tetragonal BaAu2Ge2 (#129) by r2SCAN → occupation n_4p per Ge atom 3.2, barycentre of the filled part of the Ge 4p band referenced to the Fermi energy -2.98 eV
orthorhombic strontium titanate (#74), V(Ti) defect by r2SCAN with HSE06 band edges (remark: further charges may be stable; By its imaginary polar vibration the perfect crystal would distort at 0 K, and these numbers are for the undistorted form) → emission bandwidth at room temperature for electron capture by a center of charge +1 0.78 eV